Simulation summary

With WC, we obtain for Sc2SnTe4 (Cmmm, No. 65) a unit cell volume (Z = 2) of 403.0 Å³. With r2SCAN, we obtain for BaCd2 (P6/mmm, No. 191) (remark: doubtful: it relaxed to a cell whose proportions differ from the given one's by over 8%) a unit cell volume (Z = 1) of 101.2 Å³. With PBEsol, we obtain for Zn2GeSiN4 (Pc, No. 7) a cell volume V of 172.6 Å³, a number of atoms in the cell of 16 and a volume per atom of 10.79 Å³. With SevenNet-0 (machine-learned potential), we obtain for chalcopyrite CdGeP2 (I-42d) a volume of the unit cell of 371.1 Å³, a number of formula units Z of 4 and a volume per atom of 23.19 Å³. With vdW-DF2, we obtain for CsNbB2O6 (Pmn2_1, No. 31) a cell volume of 309.0 Å³ and a number of atoms in the cell of 20. With vdW-DF2, we obtain for CsSmGeSe4 (P2_12_12_1, No. 19) a conventional cell volume of 973.8 Å³, a number of atoms in the cell of 28 and a volume per atom of 34.78 Å³. With r2SCAN, we obtain for CaZnOSe (P6_3mc, No. 186) a unit cell volume of 149.5 Å³, a number of atoms in the cell of 8 and a volume per atom of 18.69 Å³. Calculations on YLuGe2O7 (C2) with mBEEF yield a unit cell volume of 304.6 Å³, a number of atoms in the cell of 22 and a volume per atom of 13.84 Å³. With r2SCAN+U, we obtain for RbKNp2Cl8 (P-1) a cell volume of 423.8 Å³, a number of atoms in the cell of 12 and a volume per atom of 35.32 Å³. With PBE, we obtain for BaAuF (P2_1/m, No. 11) a volume of the conventional unit cell of 152.8 Å³, a number of atoms in the cell of 6 and a volume per atom of 25.47 Å³. Calculations on LaWN3 (Cmcm, No. 63) with optB88-vdW yield a unit cell volume of 309.1 Å³, a number of atoms in the cell of 20 and a volume per atom of 15.46 Å³. With rVV10, we obtain for Ta2Sn2S7Se (P3m1, No. 156) a volume of the unit cell of 265.8 Å³, a number of atoms in the cell of 12 and a volume per atom of 22.15 Å³. With HISS+SOC, we obtain for WGe2 (I4/mmm, No. 139) a cell volume of 88.32 Å³ and a number of formula units Z of 2. With r2SCAN+U, we obtain for TlLaCo2O6 (P2_1, No. 4) a cell volume V (20 atoms) of 225.0 Å³. With HSEsol, we obtain for LaBO3 (C2/c, No. 15) a unit-cell volume of 736.2 Å³, a number of atoms in the cell of 60 and a volume per atom of 12.27 Å³. Calculations on ZrVF6 (R-3, No. 148) with r2SCAN+U yield a volume of the unit cell (hexagonal axes) of 405.6 Å³ and a number of formula units Z of 3. With r2SCAN+D4, we obtain for Sb4As2Te3 (P-3m1, No. 164) a conventional cell volume of 260.7 Å³ and a number of formula units Z of 1. With r2SCAN+U, we obtain for BaPb2F6 (I4/mmm, No. 139) a volume of the unit cell of 325.8 Å³ and a number of formula units Z of 2. With PBEsol, we obtain for Ag2GeTe2O (Cmc2_1, No. 36) a cell volume V of 604.9 Å³, a number of formula units Z of 4 and a volume per atom of 25.20 Å³. Calculations on K2AgPu3O12 (C2/m) with r2SCAN yield a unit cell volume of 584.6 Å³ and a number of atoms in the cell of 36. With SCAN, we obtain for SnGe (P-3m1, No. 164) a cell volume V of 114.6 Å³, a number of formula units Z of 2 and a volume per atom of 28.64 Å³. With r2SCAN, we obtain for Rb3ScF6 (Fm-3m, No. 225) a conventional cell volume of 792.4 Å³ and a number of formula units Z of 4. With PBEsol, we obtain for beta-Zn2V2O7 (C2/m) a cell volume (Z = 2) of 264.0 Å³. With r2SCAN, we obtain for CeLuNp2O6 (R3, No. 146) a conventional cell volume (hexagonal axes, 30 atoms) of 471.6 Å³ and a volume per atom of 15.72 Å³.